LaPt9Sr2 in R-3m, rhombohedral | r²SCAN | field gradient Vzz (Sr): -0.14 ×10²¹ V/m² | field gradient's asymmetry (Sr): 0.00 | quadrupole coupling size (Sr): 1.02 MHz | highest NQR line (Sr): 0.169 MHz | field gradient Vzz (La): 16.1 ×10²¹ V/m² | field gradient's asymmetry (La): 0.00
BiIrO6Sc in P-31c, trigonal | r²SCAN | field gradient Vzz (Bi): -7.29 ×10²¹ V/m² | field gradient's asymmetry (Bi): 0.19 | quadrupole coupling size (Bi): 74.4 MHz | highest NQR line (Bi): 12.4 MHz | field gradient Vzz (Sc): 1.62 ×10²¹ V/m² | field gradient's asymmetry (Sc): 0.06
AlAu3Ga2 in Pmmn, orthorhombic | r²SCAN | field gradient Vzz (Ga): -8.60 ×10²¹ V/m² | field gradient's asymmetry (Ga): 0.05 | quadrupole coupling size (Ga): 35.6 MHz | highest NQR line (Ga): 17.8 MHz | field gradient Vzz (Al): -3.04 ×10²¹ V/m² | field gradient's asymmetry (Al): 0.04
Ag2GeMnSe4 in Pmn2_1, orthorhombic | r²SCAN+rVV10 | field gradient Vzz (Ge): 0.93 ×10²¹ V/m² | field gradient's asymmetry (Ge): 0.27 | quadrupole coupling size (Ge): 4.39 MHz | highest NQR line (Ge): 0.728 MHz
Cs3BaPb2F9 in P-3m1 | r²SCAN | field gradient Vzz (Ba): -9.08 ×10²¹ V/m² | field gradient's asymmetry (Ba): 0.00 | quadrupole coupling size (Ba): 51.8 MHz | highest NQR line (Ba): 25.9 MHz | field gradient Vzz (Pb): 1.31 ×10²¹ V/m² | field gradient's asymmetry (Pb): 0.00
AuCaCu in P-6m2, hexagonal | r²SCAN | field gradient Vzz (Ca): -1.01 ×10²¹ V/m² | field gradient's asymmetry (Ca): 0.00 | quadrupole coupling size (Ca): 0.996 MHz | highest NQR line (Ca): 0.213 MHz | field gradient Vzz (Cu): 5.00 ×10²¹ V/m² | field gradient's asymmetry (Cu): 0.00
CaScZn2 in P4/mmm | r²SCAN | field gradient Vzz (Ca): 1.97 ×10²¹ V/m² | field gradient's asymmetry (Ca): 0.00 | quadrupole coupling size (Ca): 1.95 MHz | highest NQR line (Ca): 0.417 MHz | field gradient Vzz (Sc): -0.80 ×10²¹ V/m² | field gradient's asymmetry (Sc): 0.00
Cu5La12Sn in Immm, orthorhombic | r²SCAN | field gradient Vzz (Sn): -8.58 ×10²¹ V/m² | field gradient's asymmetry (Sn): 0.22
BF5V in C2/c, monoclinic | r²SCAN+U | field gradient Vzz (V): -7.93 ×10²¹ V/m² | field gradient's asymmetry (V): 0.05 | quadrupole coupling size (V): 9.97 MHz | highest NQR line (V): 2.14 MHz | field gradient Vzz (B): 0.049 ×10²¹ V/m² | field gradient's asymmetry (B): 0.31
CuPN2 in I-42d | r²SCAN | field gradient Vzz (Cu): 4.73 ×10²¹ V/m² | field gradient's asymmetry (Cu): 0.00 | quadrupole coupling size (Cu): 25.2 MHz | highest NQR line (Cu): 12.6 MHz | field gradient Vzz (P): -0.87 ×10²¹ V/m² | field gradient's asymmetry (P): 0.00
SrYBS4 in P21/m | r²SCAN | field gradient Vzz (Sr): 2.84 ×10²¹ V/m² | field gradient's asymmetry (Sr): 0.70 | quadrupole coupling size (Sr): 20.9 MHz | highest NQR line (Sr): 3.35 MHz | field gradient Vzz (Y): 6.09 ×10²¹ V/m² | field gradient's asymmetry (Y): 0.98
Ce2Fe17H3 in R-3m, rhombohedral | r²SCAN | field gradient Vzz (H): 0.18 ×10²¹ V/m² | field gradient's asymmetry (H): 0.93 | quadrupole coupling size (H): 0.013 MHz | highest NQR line (H): 0.012 MHz
MoO4RbTl in P2_1/m, monoclinic | r²SCAN | field gradient Vzz (Mo): -3.41 ×10²¹ V/m² | field gradient's asymmetry (Mo): 0.93 | quadrupole coupling size (Mo): 1.82 MHz | highest NQR line (Mo): 0.486 MHz
Ca2Mg3Pd in R-3m, rhombohedral | r²SCAN | field gradient Vzz (Mg): -0.56 ×10²¹ V/m² | field gradient's asymmetry (Mg): 0.10 | quadrupole coupling size (Mg): 2.68 MHz | highest NQR line (Mg): 0.802 MHz
KHg2ScCl8 in P-1 | r²SCAN+rVV10 | field gradient Vzz (K): -2.12 ×10²¹ V/m² | field gradient's asymmetry (K): 0.17 | quadrupole coupling size (K): 3.09 MHz | highest NQR line (K): 1.55 MHz | field gradient Vzz (Sc): 4.70 ×10²¹ V/m² | field gradient's asymmetry (Sc): 0.51
NdTaO4 (neodymium tantalate) in P2_1/c, monoclinic | r²SCAN | field gradient Vzz (Ta): 10.9 ×10²¹ V/m² | field gradient's asymmetry (Ta): 0.75 | quadrupole coupling size (Ta): 834 MHz | highest NQR line (Ta): 168 MHz
K3LiPu2S6 in C2/m, monoclinic | r²SCAN+rVV10 | field gradient Vzz (Li): 0.039 ×10²¹ V/m² | field gradient's asymmetry (Li): 0.58 | quadrupole coupling size (Li): 0.038 MHz | highest NQR line (Li): 0.020 MHz
AlCaPt2 in P6_3/mmc, hexagonal | r²SCAN | field gradient Vzz (Ca): -2.40 ×10²¹ V/m² | field gradient's asymmetry (Ca): 0.00 | quadrupole coupling size (Ca): 2.37 MHz | highest NQR line (Ca): 0.508 MHz | field gradient Vzz (Al): 3.40 ×10²¹ V/m² | field gradient's asymmetry (Al): 0.00
ordered In0.5Al0.5F2 in C2/c, monoclinic | r²SCAN | field gradient Vzz (In): -4.97 ×10²¹ V/m² | field gradient's asymmetry (In): 0.10 | quadrupole coupling size (In): 92.8 MHz | highest NQR line (In): 15.5 MHz | field gradient Vzz (Al): -2.10 ×10²¹ V/m² | field gradient's asymmetry (Al): 0.02
BiCu2LaO2S2 in P4mm, tetragonal | r²SCAN | field gradient Vzz (O): -5.51 ×10²¹ V/m² | field gradient's asymmetry (O): 0.90 | quadrupole coupling size (O): 3.41 MHz | highest NQR line (O): 0.916 MHz
Ba2CuPd6Sb in C2/m, monoclinic | r²SCAN | field gradient Vzz (Ba): 1.79 ×10²¹ V/m² | field gradient's asymmetry (Ba): 0.33 | quadrupole coupling size (Ba): 10.2 MHz | highest NQR line (Ba): 5.19 MHz | field gradient Vzz (Cu): -5.65 ×10²¹ V/m² | field gradient's asymmetry (Cu): 0.29
CoNi2CuN in P4/mmm | r²SCAN | field gradient Vzz (N): -0.73 ×10²¹ V/m² | field gradient's asymmetry (N): 0.00 | quadrupole coupling size (N): 0.363 MHz | highest NQR line (N): 0.272 MHz
Ag3Br6I2Os in C2/m, monoclinic | r²SCAN+rVV10 | field gradient Vzz (I): -33.1 ×10²¹ V/m² | field gradient's asymmetry (I): 0.77 | quadrupole coupling size (I): 551 MHz | highest NQR line (I): 151 MHz
IrNiSi2 in Pmc2_1, orthorhombic | r²SCAN | field gradient Vzz (Ni): -2.41 ×10²¹ V/m² | field gradient's asymmetry (Ni): 0.91 | quadrupole coupling size (Ni): 9.43 MHz | highest NQR line (Ni): 5.33 MHz